{"formula": "Pt6PdIr", "sg": "P4/mmm", "xc": "r2SCAN", "average spin moment per Ir atom including induced moments [Bohr magnetons]": 0.56}
{"formula": "Rb2FeIF6", "sg": "I4/mmm", "xc": "r2SCAN+U", "average spin moment per Fe atom including induced moments [Bohr magnetons]": 5}
{"formula": "NiMg3Cl8", "sg": "R-3m", "xc": "r2SCAN+U+rVV10", "average spin moment per Ni atom including induced moments [Bohr magnetons]": 2}
{"formula": "AlZnV2", "sg": "P4/mmm", "xc": "r2SCAN", "remark": "The state that began with all its spins parallel has lost its moments, and lies 146 meV per spin above this order in r2SCAN, which is far less than parallel spins do in the model. So its spins don't follow the model, and none of these values can be relied on", "average spin moment per V atom including induced moments [Bohr magnetons]": 1.72}
{"formula": "Sn2MnBaF8", "sg": "P-1", "xc": "r2SCAN+U+rVV10", "average spin moment per Mn atom including induced moments [Bohr magnetons]": 5}
{"formula": "CoV3Ta2", "sg": "R-3m", "xc": "r2SCAN", "average spin moment per Co atom including induced moments [Bohr magnetons]": 1.52}
{"formula": "Pa2MnMgO8", "sg": "C2", "xc": "r2SCAN", "average spin moment per Mn atom including induced moments [Bohr magnetons]": 3}
{"formula": "Ru2KRb3O8", "sg": "P-3m1", "xc": "r2SCAN", "average spin moment per Ru atom including induced moments [Bohr magnetons]": 2}